Mg3Al14O24 (space group Cm) (at 600 K) was studied in r²SCAN, where its median free path (heat carriers) equals 48 nm, its median speed (heat carriers) equals 5.9 km/s and its median lifetime (heat carriers) equals 7.3 ps.
Within r²SCAN, Rh4In3Ga (space group P4/mmm) is found to have a permittivity at 633 nm (ε1) of 0.47 and a permittivity at 633 nm (ε2) of 14.
Co_Zn in zinc orthosilicate phase II was studied in r²SCAN with HSE06 band edges, where its zero phonon line (electron capture at charge +1) equals 2.93 eV, its relaxation energy (electron capture at charge +1) equals 0.84 eV, its mean phonon energy (electron capture at charge +1) equals 88 meV, its lower bound on the Huang Rhys factor (electron capture at charge +1) equals 9.6, its classical barrier to nonradiative capture (electron capture at charge +1) equals 1.29 eV and its emission peak if radiative (electron capture at charge +1) equals 2.09 eV.
The 189Os Mössbauer spectrum of Li4CuOsO6 (space group C2) was studied in r²SCAN, where its isomer shift against a source of ¹⁸⁹Ir (Os) equals -1.00 mm/s.
TiSn2O6 (space group P4_2/mnm) was studied in G₀W₀@r²SCAN, where its theoretical excess of the least direct gap over the band gap by G0W0, before the exciton equals 0.00 eV.
Within r²SCAN+rVV10, cubic NaBr(100) on a cubic BaSnO3(100) substrate, coincidence cell 2 is found to have a work of separation of 0.433 J/m², a shortest distance across of 2.50 Å and an interface dipole of 0.00759 eV.
Mn_Sc in Sc6WO12 (space group R-3) was studied in r²SCAN with HSE06 band edges (remark: further charges may be stable), where its emission width at 300 K (electron capture at charge +1) equals 0.73 eV.
alpha-CF4 (space group C2/c) (at 1 GPa) was studied in HSE06+D3, where its theoretical band gap equals 12.09 eV.
Within HSE06, a film with its surfaces parallel to the (10-10) planes of YAgSn (around 8 angstroms thick, outermost silver swapped out for gold) is found to have a density of states within about 0.2 eV of the Fermi level of 0.328 states/eV per atom.
La3GaSn2 (space group Pnma) was studied in r²SCAN, where its mean Bader charge (La) equals 1.28 e, its mean Bader charge (Ga) equals -0.88 e and its mean Bader charge (Sn) equals -1.47 e.
Mg3PdZn2 (space group P4/mmm) was studied in r²SCAN, where its field gradient Vzz (Pd) equals 0.81 ×10²¹ V/m², its field gradient's asymmetry (Pd) equals 0.00, its quadrupole coupling size (Pd) equals 12.9 MHz, its highest NQR line (Pd) equals 3.88 MHz, its field gradient Vzz (Zn) equals -0.65 ×10²¹ V/m² and its field gradient's asymmetry (Zn) equals 0.00.
Sc3CoIr2 (space group P-3m1) was studied in r²SCAN, where its electrons per atom (filled shells, Sc 3d) equals 1.9, its band centre from the Fermi level (filled shells, Sc 3d) equals -2.45 eV, its electrons per atom (filled shells, Co 3d) equals 7.9, its band centre from the Fermi level (filled shells, Co 3d) equals -1.80 eV, its electrons per atom (filled shells, Ir 5d) equals 8.1 and its band centre from the Fermi level (filled shells, Ir 5d) equals -2.90 eV.
NaSr2InI2Br4 (space group P1) (at a pressure of 1 GPa) was studied in PBEsol, where its lowest optical phonon at the zone centre (negative if imaginary) equals 28.67 cm⁻¹, its mean electronic relative permittivity equals 3.734 and its long-wavelength refractive index (mean over directions) equals 1.932.
Within r²SCAN, BaCu2(PO4)2 (space group P-1) is found to have an effective density of valence states at 300 K of 6.2e+20 per cm³, a distance to the next valence band of its spin of 0.00 eV and a distance to the valence top of the other spin of 0.11 eV.
BNH2Br2 (space group Cmc21) was studied in r²SCAN+rVV10, where its mean Bader basin volume (B) equals 2.7 Å³, its mean Bader basin volume (N) equals 12.3 Å³, its mean Bader basin volume (H) equals 3.3 Å³ and its mean Bader basin volume (Br) equals 38.6 Å³.
Within r²SCAN, Ti4Sn2BN (space group P-3m1) is found to have an interband ε2 (3 eV) of 16 and an interband ε2 (5 eV) of 10.